DFT results

compound  space group  theory  result
GaHf3N2  P6_3/mmc, no. 194  DFT-r2SCAN  density 12.44 g/cm³; energy above competing phases 52 meV/atom; cohesive energy 6.68 eV/atom; states at Fermi level 0.36 per eV per atom
PbPtCl6  R-3m  r2SCAN+rVV10  density 4.81 g/cm³